{"compound": "zinc-blende Ge0.5Si0.5", "method": "DFT-r2SCAN", "atomic volume [Å3/atom]": 21.3}